Computed values

Within HSE06 hybrid DFT, Cu2ZnSiS3Se (Cm) is found to have a unit cell volume of 304.5 Å³, a number of formula units Z of 2 and a volume per atom of 19.03 Å³. Within SevenNet-0 (machine-learned potential), RhNiCu2Al4 (Imm2) (remark: doubtful: it relaxed to a cell whose proportions differ from the given one's by over 8%) is found to have a unit cell volume (32 atoms) of 420.5 Å³. Within r2SCAN meta-GGA, Li2Mn4Au3 (Amm2) is found to have a unit cell volume (36 atoms) of 561.2 Å³. Within SevenNet-l3i5 (machine-learned potential), LaSi2TaO8 (I-4m2) is found to have a unit cell volume (24 atoms) of 288.8 Å³. Within TM, LiAlC (F-43m) is found to have a unit cell volume (Z = 4) of 115.6 Å³. Within WC, La (Im-3m) is found to have a unit cell volume (2 atoms) of 69.45 Å³. CaSn3Ta2O12 (C2/c) was studied in r²SCAN+rVV10, where its unit cell volume equals 881.3 Å³ and its number of formula units Z equals 4. Within r2SCAN meta-GGA, ZrNiGe (Pnma) is found to have a unit cell volume (12 atoms) of 186.5 Å³ and a volume per atom of 15.54 Å³. Within GGA-PBEsol, GaB3P4 (Cm) is found to have a unit cell volume of 214.8 Å³ and a number of formula units Z of 2. Within SG4, ZrTiPd2Cu2In2 (P-4m2) is found to have a unit cell volume of 129.1 Å³ and a number of atoms in the cell of 8. Within r²SCAN+rVV10, Li2MgPb (Fm-3m) is found to have a unit cell volume of 306.1 Å³ and a number of formula units Z of 4. SrMgAl3Si (P3m1) was studied in PET-MAD-S 1.6 (machine-learned potential), where its unit cell volume equals 128.8 Å³, its number of atoms in the cell equals 6 and its volume per atom equals 21.46 Å³. Within rSCAN, PbWF6 (Fm-3m) is found to have a unit cell volume of 690.4 Å³ and a number of atoms in the cell of 32. Zn (Fm-3m) was studied in r2SCAN meta-GGA, where its unit cell volume equals 57.12 Å³ and its number of atoms in the cell equals 4. HgZn3S3Se (P3m1) was studied in GGA-PBEsol, where its unit cell volume equals 172.0 Å³, its number of formula units Z equals 1 and its volume per atom equals 21.50 Å³. Within GGA-PBE, Si3Ge5 (Amm2) is found to have a unit cell volume (16 atoms) of 358.5 Å³ and a volume per atom of 22.41 Å³. Sr2ScTaO6 (P4/mmm) was studied in SevenNet-0 (machine-learned potential), where its unit cell volume (Z = 1) equals 136.6 Å³. Fr2SiF6 (Fm-3m) was studied in r2SCAN meta-GGA, where its unit cell volume (36 atoms) equals 749.9 Å³ and its volume per atom equals 20.83 Å³. Within HSE06 hybrid DFT, BaZrN2 (P4/nmm) is found to have a unit cell volume (8 atoms) of 144.8 Å³. Within r2SCAN meta-GGA, CaScNi2As2 (P63/mmc) is found to have a unit cell volume of 205.3 Å³, a number of formula units Z of 2 and a volume per atom of 17.11 Å³. Within r2SCAN meta-GGA, SnGe3 (P3m1) is found to have a unit cell volume of 206.2 Å³ and a number of atoms in the cell of 8. Si2GeSn (P2/m) was studied in DFT-LDA, where its unit cell volume equals 187.5 Å³, its number of formula units Z equals 2 and its volume per atom equals 23.44 Å³. Within DFT-LDA, MgCd2HgS4 (Amm2) is found to have a unit cell volume of 383.8 Å³ and a number of atoms in the cell of 16. hexagonal La2O2S (P-3m1) was studied in MS2, where its unit cell volume (5 atoms) equals 97.65 Å³. Within r2SCAN meta-GGA, CsK3AuBi (Cmcm) is found to have a unit cell volume of 956.2 Å³, a number of formula units Z of 4 and a volume per atom of 39.84 Å³. Within r2SCAN meta-GGA, CaPrNi2O6 (P21/m) is found to have a unit cell volume of 212.4 Å³ and a number of atoms in the cell of 20. Ca4As2Te (I-42d) was studied in r²SCAN+rVV10, where its unit cell volume equals 744.5 Å³ and its number of formula units Z equals 4. Within HSE06 hybrid DFT, Cd2SiSeS3 (P1) is found to have a unit cell volume (7 atoms) of 170.5 Å³. Within PET-OMat-S (machine-learned potential), MnWF6 (R-3) is found to have a unit cell volume (hexagonal axes) of 400.4 Å³, a number of atoms in the cell of 24 and a volume per atom of 16.68 Å³. Mg5Sn3 (P4/nmm) was studied in r2SCAN meta-GGA, where its unit cell volume (Z = 2) equals 404.5 Å³ and its volume per atom equals 25.28 Å³. HfNb3C4 (Pm-3m) was studied in GGA-PBEsol, where its unit cell volume equals 90.19 Å³ and its number of formula units Z equals 1. Within HSE06 hybrid DFT, Mg4ZnCdS6 (C2) is found to have a unit cell volume (24 atoms) of 427.3 Å³.